Calculated properties

We ran r2SCAN+rVV10 on La<sub>4</sub>SnSbSe<sub>2</sub> [P2/m, no. 10] and found that its E_above_hull is 15 meV/atom, its E<sub>coh</sub> per atom is 5.32 eV per atom, its density of states at the Fermi level is 0.31 per eV per atom, its band value of the electronic specific heat coefficient is 5.76 mJ/(mol K²), its density is 6.24 g cm⁻³ and its DFT+SOC formation energy is -1.755 eV per atom.